Simulation summary

orthorhombic CaLaAlSiN4 (Pca21) / PBEsol, at the ground state's structure / estimated depth of Ce³⁺'s 5d level below the conduction band 0.39 eV